DFT results

formula; symmetry; case; method; remark; result
AgBaLaSSe2; #63; Zr_La center; r2SCAN+rVV10 with HSE06 band edges; further charges may be stable; "trap level E_t − E_v (+1/0) 1.80 eV; trap depth E_c − E_t (+1/0) 0.51 eV"
AsF6K; #166; S_F center; HSE06; further charges may be stable; "trap level E_t − E_v (+3/+2) 1.93 eV; trap depth E_c − E_t (+3/+2) 6.03 eV; trap level E_t − E_v (+2/+1) 2.04 eV; trap depth E_c − E_t (+2/+1) 5.92 eV; trap level E_t − E_v (+1/0) 3.38 eV; trap depth E_c − E_t (+1/0) 4.58 eV"
ordered GaAs0.75P0.25; #215; Mg_Ga center; DD-RSH-CAM; -; "trap level E_t − E_v (0/-1) 0.04 eV; trap depth E_c − E_t (0/-1) 1.78 eV"
FO2Sb; #9; C_O center, Wyckoff position 4a (0.24, 0.38, 0.26); r2SCAN with HSE06 band edges; further charges may be stable; "trap level E_t − E_v (+4/+2) 2.12 eV; trap depth E_c − E_t (+4/+2) 1.11 eV; trap level E_t − E_v (+2/0) 2.40 eV; trap depth E_c − E_t (+2/0) 0.84 eV; trap level E_t − E_v (0/-1) 2.80 eV; trap depth E_c − E_t (0/-1) 0.43 eV"
Sc3InS6; R3; interstitial H; HSE06; -; "trap level E_t − E_v (+1/-1) 2.27 eV; trap depth E_c − E_t (+1/-1) 0.14 eV"
wurtzite OZn; #186; Cu_Zn-Vac_Zn complex; HSE06; -; "trap level E_t − E_v (+1/0) 0.37 eV; trap depth E_c − E_t (+1/0) 2.16 eV; trap level E_t − E_v (0/-1) 0.74 eV; trap depth E_c − E_t (0/-1) 1.79 eV; trap level E_t − E_v (-1/-2) 1.17 eV; trap depth E_c − E_t (-1/-2) 1.36 eV"
amorphous HfAl2O5; -; F on O's site, mean over sites; HSE06; "this method failed its lab check; a learned potential made the glass"; "trap level E_t − E_v (0/-1) 4.63 eV; trap depth E_c − E_t (0/-1) 1.10 eV"
polar orthorhombic HfO2; #29; F_O-Sr_Hf complex; HSE06; "the host may rearrange around F_O–Sr_Hf(+2); the host may rearrange around F_O–Sr_Hf(+1)"; "trap level E_t − E_v (+2/+1) 0.53 eV; trap depth E_c − E_t (+2/+1) 5.56 eV"
Al3O8Pb2Sm; #224; Bi_Pb center; r2SCAN with HSE06 band edges; "further charges may be stable; The perfect crystal gains by a distortion that a defect or a carrier set off in another calculation, so it is probably unstable at 0 K, and these numbers are for the undistorted form; 4f levels left out"; "trap level E_t − E_v (+1/0) 3.19 eV; trap depth E_c − E_t (+1/0) 0.88 eV; trap level E_t − E_v (0/-1) 3.34 eV; trap depth E_c − E_t (0/-1) 0.73 eV"
Hf3O8Sn; #3; Al_Sn center; HSE06; -; "trap level E_t − E_v (0/-1) 1.10 eV; trap depth E_c − E_t (0/-1) 4.41 eV"
AlK2LiP2; #72; Li_Al center; r2SCAN with HSE06 band edges; further charges may be stable; "trap level E_t − E_v (-1/-2) 1.02 eV; trap depth E_c − E_t (-1/-2) 1.62 eV"
ordered In0.5Ga0.5As; #122; C_As center; HSE06; -; "trap level E_t − E_v (0/-1) 0.02 eV; trap depth E_c − E_t (0/-1) 0.84 eV"